Ba3Sc2O5F2 [I4/mmm], free holes; r²SCAN+SOC; Seebeck coefficient at 900 K and a carrier concentration of 1e+18 cm⁻³ 774 μV/K; Seebeck coefficient at 900 K and a carrier concentration of 1e+19 cm⁻³ 576 μV/K; Seebeck coefficient at 900 K and a carrier concentration of 1e+20 cm⁻³ 378 μV/K; Seebeck coefficient at 900 K and a carrier concentration of 1e+21 cm⁻³ 193 μV/K
SrAuScTe3 [P2_1/m], electron carriers; HSE06+SOC; Seebeck coefficient at 900 K and a carrier concentration of 1e+18 cm⁻³ -167 μV/K; Seebeck coefficient at 900 K and a carrier concentration of 1e+19 cm⁻³ -343 μV/K; Seebeck coefficient at 900 K and a carrier concentration of 1e+20 cm⁻³ -175 μV/K
Cu3Au-type Pt3Pb, electron carriers; HSE06+SOC; Seebeck coefficient at 900 K and a carrier concentration of 1e+18 cm⁻³ 15 μV/K; Seebeck coefficient at 900 K and a carrier concentration of 1e+19 cm⁻³ 15 μV/K; Seebeck coefficient at 900 K and a carrier concentration of 1e+20 cm⁻³ 8 μV/K; Seebeck coefficient at 900 K and a carrier concentration of 1e+21 cm⁻³ -54 μV/K
Li2MgSi [P-43m], electron carriers; HSE06+SOC; Seebeck coefficient at 900 K and a carrier concentration of 1e+18 cm⁻³ 85 μV/K; Seebeck coefficient at 900 K and a carrier concentration of 1e+19 cm⁻³ -84 μV/K; Seebeck coefficient at 900 K and a carrier concentration of 1e+20 cm⁻³ -235 μV/K; Seebeck coefficient at 900 K and a carrier concentration of 1e+21 cm⁻³ -91 μV/K
ordered Sr0.5Ca0.5HfO3 [Imm2], electron carriers; r²SCAN+SOC; Seebeck coefficient at 900 K and a carrier concentration of 1e+18 cm⁻³ -620 μV/K; Seebeck coefficient at 900 K and a carrier concentration of 1e+19 cm⁻³ -422 μV/K; Seebeck coefficient at 900 K and a carrier concentration of 1e+20 cm⁻³ -234 μV/K; Seebeck coefficient at 900 K and a carrier concentration of 1e+21 cm⁻³ -108 μV/K
cubic perovskite SZO, electron carriers; HSE06+SOC; Seebeck coefficient at 900 K and a carrier concentration of 1e+18 cm⁻³ -684 μV/K; Seebeck coefficient at 900 K and a carrier concentration of 1e+19 cm⁻³ -486 μV/K; Seebeck coefficient at 900 K and a carrier concentration of 1e+20 cm⁻³ -291 μV/K; Seebeck coefficient at 900 K and a carrier concentration of 1e+21 cm⁻³ -125 μV/K
Bi2ZnO4 [C2/m], electron carriers; r²SCAN+SOC; Seebeck coefficient at 900 K and a carrier concentration of 1e+18 cm⁻³ -630 μV/K; Seebeck coefficient at 900 K and a carrier concentration of 1e+19 cm⁻³ -432 μV/K; Seebeck coefficient at 900 K and a carrier concentration of 1e+20 cm⁻³ -238 μV/K; Seebeck coefficient at 900 K and a carrier concentration of 1e+21 cm⁻³ -76 μV/K
Ca5Ge3O11 [P-1], holes; HSE06+SOC; Seebeck coefficient at 900 K and a carrier concentration of 1e+18 cm⁻³ 793 μV/K; Seebeck coefficient at 900 K and a carrier concentration of 1e+19 cm⁻³ 594 μV/K; Seebeck coefficient at 900 K and a carrier concentration of 1e+20 cm⁻³ 396 μV/K; Seebeck coefficient at 900 K and a carrier concentration of 1e+21 cm⁻³ 201 μV/K
ordered AgSn0.5Si0.5S2 [Pmn2_1], free holes; r²SCAN+SOC; Seebeck coefficient at 900 K and a carrier concentration of 1e+18 cm⁻³ 732 μV/K; Seebeck coefficient at 900 K and a carrier concentration of 1e+19 cm⁻³ 534 μV/K; Seebeck coefficient at 900 K and a carrier concentration of 1e+20 cm⁻³ 336 μV/K; Seebeck coefficient at 900 K and a carrier concentration of 1e+21 cm⁻³ 146 μV/K
cubic K2Sn2O3, electron carriers; r²SCAN+SOC; Seebeck coefficient at 900 K and a carrier concentration of 1e+18 cm⁻³ -694 μV/K; Seebeck coefficient at 900 K and a carrier concentration of 1e+19 cm⁻³ -497 μV/K; Seebeck coefficient at 900 K and a carrier concentration of 1e+20 cm⁻³ -306 μV/K; Seebeck coefficient at 900 K and a carrier concentration of 1e+21 cm⁻³ -147 μV/K
SbS2 [C2/m], electron carriers; HSE06+SOC; Seebeck coefficient at 900 K and a carrier concentration of 1e+18 cm⁻³ -640 μV/K; Seebeck coefficient at 900 K and a carrier concentration of 1e+19 cm⁻³ -441 μV/K; Seebeck coefficient at 900 K and a carrier concentration of 1e+20 cm⁻³ -245 μV/K; Seebeck coefficient at 900 K and a carrier concentration of 1e+21 cm⁻³ -88 μV/K
Zn2InO2(PO4) [C2/c], electrons; r²SCAN+SOC; Seebeck coefficient at 900 K and a carrier concentration of 1e+18 cm⁻³ -501 μV/K; Seebeck coefficient at 900 K and a carrier concentration of 1e+19 cm⁻³ -305 μV/K; Seebeck coefficient at 900 K and a carrier concentration of 1e+20 cm⁻³ -130 μV/K
Ba2ScO3F [I4mm], holes; HSE06+SOC; Seebeck coefficient at 900 K and a carrier concentration of 1e+18 cm⁻³ 786 μV/K; Seebeck coefficient at 900 K and a carrier concentration of 1e+19 cm⁻³ 588 μV/K; Seebeck coefficient at 900 K and a carrier concentration of 1e+20 cm⁻³ 390 μV/K; Seebeck coefficient at 900 K and a carrier concentration of 1e+21 cm⁻³ 203 μV/K
BeSnSb2 [I-42d], electron carriers; HSE06+SOC; Seebeck coefficient at 900 K and a carrier concentration of 1e+18 cm⁻³ -36 μV/K; Seebeck coefficient at 900 K and a carrier concentration of 1e+19 cm⁻³ -268 μV/K; Seebeck coefficient at 900 K and a carrier concentration of 1e+20 cm⁻³ -197 μV/K; Seebeck coefficient at 900 K and a carrier concentration of 1e+21 cm⁻³ -97 μV/K
CaZn2Sb2 [P-3m1], electron carriers; r²SCAN+SOC (remark: The undoped crystal's own electrons and holes change the coefficient by 10 μV/K or more up to 10¹⁹ per cm³ at 300 K, up to 10¹⁹ at 600 K and up to 10²⁰ at 900 K, and the second set's often at heavier doping and lower temperature too. Those values hang on the overlap, and on giving electrons and holes the same relaxation time. r2SCAN can close a real gap. HSE06 gives these bands a gap of 0.27 eV); Seebeck coefficient at 900 K and a carrier concentration of 1e+18 cm⁻³ -86 μV/K; Seebeck coefficient at 900 K and a carrier concentration of 1e+19 cm⁻³ -106 μV/K; Seebeck coefficient at 900 K and a carrier concentration of 1e+20 cm⁻³ -170 μV/K; Seebeck coefficient at 900 K and a carrier concentration of 1e+21 cm⁻³ -78 μV/K
Ba2AgCuS2F2 [P-4m2], free holes; r²SCAN+SOC; Seebeck coefficient at 900 K and a carrier concentration of 1e+18 cm⁻³ 746 μV/K; Seebeck coefficient at 900 K and a carrier concentration of 1e+19 cm⁻³ 548 μV/K; Seebeck coefficient at 900 K and a carrier concentration of 1e+20 cm⁻³ 350 μV/K; Seebeck coefficient at 900 K and a carrier concentration of 1e+21 cm⁻³ 155 μV/K